Calculated properties

With r2SCAN+U, we obtain for EuCu2Ge2 in I4/mmm an energy of the trivalent state relative to the divalent state of 0.41 eV per ion and a relative volume decrease for the 2+ → 3+ valence transition of 5.3 %. With r2SCAN+U, we obtain for LiEu2N in P-3m1 an energy of the trivalent state relative to the divalent state of 0.50 eV per ion and a relative volume decrease for the 2+ → 3+ valence transition of 11.3 %.